When Sr5TaSb3O15 (space group P3m1, No. 156) is calculated with LAK (remark: doubtful: it includes the strain energy of another functional's geometry), the mixing energy relative to Sr5Ta4O15 and Sr5Sb4O15 in the P-3m1 structure is -2.553 meV/atom.